## Mn₃Ga(112) on top of NiF₂(101)
r2SCAN+rVV10 with HSE06 band edges results
remark: this method failed a lab check: a barrier's change between two metals on one substrate
Φ_Bn: 2.74 eV
Φ_Bp: 3.25 eV

## In₆Se₇ (P2₁/m, monoclinic)
HSE06 + SOC results
Seebeck coefficient S of the undoped material at 300 K: -66 uV/K
Seebeck coefficient S of the undoped material at 600 K: -65 uV/K
Seebeck coefficient S of the undoped material at 900 K: -83 uV/K

## IrPd₃ (Pm-3m, cubic)
PBEsol+DMFT results
maximum long-time d-shell magnetic moment in the paramagnetic phase: 0.046 μB
largest instantaneous d-shell magnetic moment: 0.764 μB
quasiparticle mass enhancement factor m*/m_b: 1.058

## delafossite SmCuO₂
r2SCAN+U+rVV10 results
K_0: 124 GPa

## HfTi₂C₂ (R-3m, rhombohedral)
DFT-r2SCAN results
theoretical VBM–CBM gap: 0.00 eV

## BeS (P-3m1, trigonal), (0001) biaxial strain, ε_∥ = -3%, ε_⊥ = 0
rVV10 results
softest optical mode frequency at q = 0 (negative if unstable): 163.8 1/cm

## Hf₂CN (Pmma, orthorhombic)
rev-vdW-DF2 results
ΔH_f: -1.40 eV/atom

## SrGaN (P4/nmm, tetragonal), uniaxial [100] strain of -3%, laterally clamped
DFT-r2SCAN results
nearest-neighbor distance averaged over all atoms: 2.102 angstrom
shortest center-to-vertex distance in the N coordination polyhedron: 1.840 angstrom
d_max from N to its first coordination shell: 1.840 angstrom

## Eu2(HPO3)3 (P-1)
DFT-r2SCAN results
phosphorus 3p occupation number per atom: 1.4
centroid of the occupied P 3p PDOS (E_VBM = 0): -5.11 eV
oxygen 2p occupation number per atom: 4.9
centroid of the occupied O 2p PDOS (E_VBM = 0): -2.56 eV

## C₆H₆IP (P2₁/m, monoclinic), 1 GPa
r2SCAN+D3(BJ) results
electron band mass: 1.13 m0

## La2Rh4Sn3Sb (P-4m2)
DFT-r2SCAN results
Sb 5p projected DOS at the Fermi level (states/eV per Sb atom): 0.20

## Ba3ZrSn2O9 (P-3m1), holes
r2SCAN + SOC results
thermopower at 300 K for a doping level of 1e+18 cm⁻³: 738 uV/K
thermopower at 300 K for a doping level of 1e+19 cm⁻³: 540 uV/K
thermopower at 300 K for a doping level of 1e+20 cm⁻³: 343 uV/K
thermopower at 300 K for a doping level of 1e+21 cm⁻³: 156 uV/K

## CdBe₃Se₄ (P2₁, monoclinic), (1 0 0) facet
DFT-r2SCAN results
surface energy σ: 0.41 J m-2

## BiIn₃S₆ (P2₁/m, monoclinic)
r2SCAN+rVV10 results
bismuth 6s occupation number per atom: 1.9
centroid of the occupied Bi 6s PDOS (E_VBM = 0): -9.82 eV
bismuth 6p occupation number per atom: 2.1
indium 5s occupation number per atom: 0.9
centroid of the occupied In 5s PDOS (E_VBM = 0): -5.82 eV
indium 5p occupation number per atom: 1.5

## Hf₃O (R32, rhombohedral)
DFT-r2SCAN results
plasma energy: 1.75 eV
root-mean-square Fermi velocity: 2.67 ×10⁵ m/s
figure of merit ρ_0λ: 45.9 ×10⁻¹⁶ Ω m²
minimum unscreened plasma frequency: 1.48 eV
maximum Drude plasma frequency: 2.19 eV
ρ_0λ along the best axis: 29.3 ×10⁻¹⁶ Ω m²

## K₂LiVBr₆ (C2/m, monoclinic)
r2SCAN+U+rVV10 results
average Bader volume of K: 22.7 Å3
average Bader volume of Li: 3.7 Å3
average Bader volume of V: 10.2 Å3
average Bader volume of Br: 37.3 Å3